[r2SCAN] pyrite-type MgSe₂: hull distance = 0.0 meV/atom, cohesive energy (E_coh) = 3.25 eV/atom, ρ = 4.46 g/cm³